r²SCAN with HSE06 band edges run on La₃Ba₄F₁₇ (space group P1, no. 1), Mg_La, on the 1a site, fractional coordinates 0.34, 0.21, 0.91 finished: transition level ε(+1/0) measured down from the CBM = 7.91 eV, transition level ε(0/−1) measured from the VBM = 1.00 eV, transition level ε(0/−1) measured down from the CBM = 7.28 eV
r²SCAN with HSE06 band edges run on GaBi₂₅O₃₉ (space group P1, no. 1), Ni_Ga finished: transition level ε(+3/+2) measured down from the CBM = 3.29 eV, transition level ε(+2/+1) measured from the VBM = 0.69 eV, transition level ε(+2/+1) measured down from the CBM = 2.74 eV, transition level ε(+1/0) measured from the VBM = 0.84 eV, transition level ε(+1/0) measured down from the CBM = 2.59 eV
r²SCAN with HSE06 band edges run on PoO2 (space group Fm-3m), interstitial Li finished: transition level ε(+1/0) measured down from the CBM = 0.00 eV
r²SCAN with HSE06 band edges run on double perovskite NbDySr₂O₆, N_O, 4e Wyckoff site, (x, y, z) = (0.35, 0.23, 0.05) (remark: 4f levels left out) finished: transition level ε(+3/+2) measured down from the CBM = 3.60 eV, transition level ε(0/−1) measured from the VBM = 2.00 eV, transition level ε(0/−1) measured down from the CBM = 2.88 eV